Computed values

Within r2SCAN+U, InGaV2O6 (C2/m) is found to have a volume of the unit cell (80 atoms) of 912.8 Å³.
TiMoSiC₃ (P3m1) was studied in MS-PBEl, where its volume of the unit cell (Z = 1) equals 73.12 Å³ and its volume per atom equals 12.19 Å³.
MgZn4Se2Te3 (R3m) was studied in PET-OMat-S (machine-learned potential), where its volume of the unit cell (hexagonal axes) equals 841.5 Å³, its number of atoms in the cell equals 30 and its volume per atom equals 28.05 Å³.
Ag₂La (I4/mmm) was studied in DFT (PBEsol), where its volume of the unit cell (Z = 2) equals 137.9 Å³ and its volume per atom equals 22.98 Å³.
Within PET-OMat-S (machine-learned potential), Pb₂CuBa (Cmcm) is found to have a volume of the unit cell of 488.5 Å³ and a number of atoms in the cell of 16.
Within r2SCAN+rVV10, Mg₃As₂ (P6₃/mmc) is found to have a volume of the unit cell of 237.6 Å³ and a number of atoms in the cell of 10.
Within r2SCAN+rVV10, AgAc₂LiAs₂Te (R3m) is found to have a volume of the unit cell (hexagonal axes) of 600.2 Å³, a number of formula units Z of 3 and a volume per atom of 28.58 Å³.
Within MACE-MPA-0 (machine-learned potential), GaCuNiLa (R3m) is found to have a volume of the unit cell (hexagonal axes, 12 atoms) of 229.6 Å³.
NaBiS2 (R-3m) was studied in DFT (PBEsol), where its volume of the unit cell (hexagonal axes, 12 atoms) equals 281.6 Å³.
Within WC, Mg4ZnCdO6 (C2/m) is found to have a volume of the unit cell (Z = 2) of 245.1 Å³.
Within DFT (LDA), ZnSn₂CdO₄ (Imm2) is found to have a volume of the unit cell (16 atoms) of 255.6 Å³ and a volume per atom of 15.97 Å³.
Within DFT (r2SCAN), Cu₃Ag₂₁Si₇BO₃₂ (R3) is found to have a volume of the unit cell (hexagonal axes) of 2410 Å³ and a number of atoms in the cell of 192.
Cs2BaPbBr6 (P21/c) was studied in r2SCAN+rVV10, where its volume of the unit cell (Z = 2) equals 827.6 Å³.
AgZnScY (F4̄3m) was studied in vdW-DF3-opt1, where its volume of the unit cell (Z = 4) equals 330.2 Å³.
Within DFT (r2SCAN), Pt₃Ni₃Co₂ (Pmmm) is found to have a volume of the unit cell of 101.4 Å³ and a number of atoms in the cell of 8.
Within N12, vacancy-ordered double perovskite Cs2ZrBr6 (Fm-3m) is found to have a volume of the unit cell of 1375 Å³ and a number of formula units Z of 4.
Within MACE-MPA-0 (machine-learned potential), Ga₂AgLiS₄ (I4̄) is found to have a volume of the unit cell (16 atoms) of 342.4 Å³.
Within DFT (PBEsol), Sn₂TiNbSe₈ (C2/m) is found to have a volume of the unit cell (Z = 2) of 593.1 Å³ and a volume per atom of 24.71 Å³.
wurtzite AlP was studied in GFN1-xTB (tight binding), where its volume of the unit cell equals 86.02 Å³, its number of atoms in the cell equals 4 and its volume per atom equals 21.51 Å³.
Within DFT (r2SCAN), Cr2MnNi9 (P4/mmm) is found to have a volume of the unit cell of 132.6 Å³ and a number of formula units Z of 1.
Within DFT (r2SCAN), Pd₉SrSi₂P₃ (P6₃/mmc) is found to have a volume of the unit cell (30 atoms) of 507.6 Å³.
Within DFT (PBE), GeSnO₄ (C2) is found to have a volume of the unit cell of 498.7 Å³ and a number of atoms in the cell of 24.
Sn₁₄Ni₁₆Zr₁₅Sb₂ (I4̄2m) was studied in DFT (r2SCAN), where its volume of the unit cell equals 1821 Å³, its number of atoms in the cell equals 94 and its volume per atom equals 19.37 Å³.
Within DFT (PBEsol), YTaGe (P4/nmm) is found to have a volume of the unit cell (Z = 2) of 123.1 Å³.